Calculated properties

At the r²SCAN level, Ba$_6$Sr$_2$Pt (space group Fm$\bar{3}$m) shows a nearest neighbours (Ba–Pt) of 3.12 Å and a nearest neighbours (Ba–Sr) of 4.53 Å.
According to r²SCAN, HfVB$_3$ (space group Cmcm) has a states at Fermi level with spin-orbit coupling of 0.18 per eV per atom and a cohesive energy with spin-orbit coupling of 6.77 eV/atom.
According to r²SCAN, Si(100) contacted by Gd$_3$Si$_5$, with interfacial Cl has an interface energy of 0.53 J/m².
According to r²SCAN+rVV10, the 193Ir Mössbauer spectrum of Ba6IrN (space group C2/m) has an isomer shift against Ir metal (Ir) of 3.23 mm/s.
At the HSE06+D3 level, a sheet of HfTiS2Se2 (space group C2/m) (4 layers) shows a cleavage energy of 0.3 J/m2.
According to r²SCAN+D3(BJ), C10H12As2O4 (space group P-1) has a calculated band gap of 4.1 eV.
According to r²SCAN, harmonic, Y2Zr2O7 (space group Fd-3m) has a lowest optical phonon at Γ (negative if imaginary) by r2SCAN of 53 cm⁻¹, a highest phonon at Γ without the LO shift by r2SCAN of 778 cm⁻¹, a lowest phonon among the waves that double the cell (negative if imaginary) by r2SCAN of 55 cm⁻¹, a most imaginary phonon (negative, or 0 if there is none) by r2SCAN of 0 cm⁻¹, a top of the phonon spectrum by r2SCAN of 791 cm⁻¹ and a mean phonon frequency by r2SCAN of 326 cm⁻¹.
According to HSE06 + SOC, electron carriers in MgHg$_2$S$_3$ (space group Imm2) has a highest power factor over relaxation time (300 K) of 1.6 ×10¹⁰ W/(m K² s), a highest power factor over relaxation time (600 K) of 4.3 ×10¹⁰ W/(m K² s) and a highest power factor over relaxation time (900 K) of 7.8 ×10¹⁰ W/(m K² s).
According to GGA-PBEsol, Al1 O3 Ti1 (space group R3m) has an extinction coefficient at 193 nm of 1.370.
According to r²SCAN+U, ordered W$_{0.125}$Mo$_{0.875}$O$_3$ (space group Cm) has a volume of 13 Å³/atom.
At the r²SCAN+rVV10 level, Al1 Fr2 Na1 Sb2 (space group Ibam) shows a mean Bader basin volume (Fr) of 46.6 Å³, a mean Bader basin volume (Na) of 10.6 Å³, a mean Bader basin volume (Al) of 11.6 Å³ and a mean Bader basin volume (Sb) of 54.7 Å³.
According to r²SCAN, Mn$_6$CoRh (space group P4/mmm) has a unscreened plasma energy of free electrons of 3.12 eV, a least unscreened plasma energy over polarisations of 3.02 eV, a lowest plasmon of 12.19 eV, a sunlight absorbed by an opaque piece of 42 %, a daylight through a 10 nm film of 15 % and a width of hyperbolic range of 0.00 eV.
According to r²SCAN+rVV10 with HSE06 band edges, the O$_{\mathrm{I}}$ defect in alpha-titanium nitride iodide (space group Pmmn) (Δμ from equilibrium with the host's decomposition products) has a formation energy with Fermi level in mid gap of 1.24 eV.
At the r²SCAN level, BaMn$_2$Ga$_9$ (space group P6/mmm) shows a density of 6.44 g/cm³.
At the B3PW91 level, Mg2HfTiN4 (space group P2/m) (+1% uniaxial strain along [001]) shows a calculated smallest direct gap of 2.019 eV.
According to r²SCAN, CaGa$_2$Al$_6$ (space group P4/mmm) has a plasma frequency of 6.64 eV, a rms Fermi velocity of 9.00 ×10⁵ m/s, a resistivity times mean free path of 10.9 ×10⁻¹⁶ Ω m², a lowest plasma frequency of 4.36 eV, a highest plasma frequency of 7.52 eV and a resistivity times mean free path along best axis of 8.87 ×10⁻¹⁶ Ω m².
At the r²SCAN level, olivine LiScGeO$_4$ shows a bulk modulus of 104 GPa.
At the SG4 level, the v$_{\mathrm{Sr}}^{0}$ defect in strontium digermanide (SrGe$_2$) (space group R$\bar{3}$m) (Ge-rich limit, 24-atom supercell) (remark: doubtful) shows a formation energy of 1.4 eV.
At the HSE level, the N$_{\mathrm{O}}$ defect in potassium triniobate (KNb$_3$O$_8$) (space group Cmcm) (4c (0, 0.28, 0.25)) shows a transition level above valence band (+1/0) of 1.01 eV, a transition level below conduction band (+1/0) of 3.12 eV, a transition level above valence band (0/-1) of 1.45 eV and a transition level below conduction band (0/-1) of 2.67 eV.
At the HSE level, CuGaSnTe$_4$ (space group I$\bar{4}$) shows a calculated least direct gap of 1.26 eV, a density of 5.70 g/cm³ and an energy above competing phases of 7 meV/atom.
According to rVV10, SnIn$_4$Te$_7$ (space group P$\bar{3}$m1) (remark: without LO-TO splitting) has a highest zone-center phonon of 136 cm-1.
At the the study of adsorption in HSE06+D4 (starting from r²SCAN's structures) level, the (130) surface of ThNi5Si3 (space group Cmcm) shows an adsorption energy of CO by HSE06+D4 of -1.957 eV.
According to r²SCAN, a (150)-oriented surface of BaCuSn$_2$ (space group Cmcm) has a surface energy of 0.6 J/m2.
At the HSE level, the H$_{\mathrm{i}}^{0}$ defect in ordered Sn$_{0.1}$Ge$_{0.3}$Si$_{0.6}$ (space group I$\bar{4}$m2) (30-atom simulation cell, with respect to the elemental phases) (remark: doubtful: it includes the strain energy of another functional's geometry) shows a formation energy of 1.7 eV.
According to HSE, Rb$_2$PtSe$_2$ (space group Immm) has a calculated band gap of 2.1 eV.
At the r²SCAN level, La$_9$Mg$_5$Ni$_4$ (space group P4/mmm) shows a nearest neighbours (La–Ni) of 2.81 Å, a nearest neighbours (Mg–Mg) of 3.21 Å and a nearest neighbours (La–Mg) of 3.46 Å.
At the HSE06 + SOC level, holes in Ca2ZrSi4O12 (space group P21/m) shows a Seebeck coefficient at 300 K (doping 1e+18 per cm³) of 692 μV/K, a Seebeck coefficient at 300 K (doping 1e+19 per cm³) of 494 μV/K, a Seebeck coefficient at 300 K (doping 1e+20 per cm³) of 297 μV/K and a Seebeck coefficient at 300 K (doping 1e+21 per cm³) of 111 μV/K.
According to r²SCAN with HSE06 band edges, the v$_{\mathrm{Ti}}$ defect in ordered Hf$_{0.875}$Ti$_{0.125}$O$_2$ (space group P1) (growth conditions most conducive to defect formation) has a formation energy with Fermi level in mid gap of 3.47 eV.
According to r²SCAN, Ge$_4$Sn$_3$C (space group Pm) has a highest zone-centre vibration of the computed cell of 516.1 cm⁻¹.
According to vdW-DF-C09, Hg$_3$Zn$_3$Se$_4$Te$_2$ (space group Cm) (+1.6% biaxial (100) strain at constant perpendicular cell length) has a calculated band gap of 0.0 eV.
According to HSE, a (001)-oriented surface of ZnInGaSe$_4$ (space group I$\bar{4}$) (half a layer of In termination above 2 Se, from the bulk band edges) has a surface ionization energy of 6.0 eV.
At the HSE06 + SOC level, holes in the valence band of pyrite-type silicon diphosphide (space group Pa$\bar{3}$) shows a Seebeck coefficient at 900 K (doping 1e+18 per cm³) of 20 μV/K, a Seebeck coefficient at 900 K (doping 1e+19 per cm³) of 20 μV/K, a Seebeck coefficient at 900 K (doping 1e+20 per cm³) of 24 μV/K and a Seebeck coefficient at 900 K (doping 1e+21 per cm³) of 39 μV/K.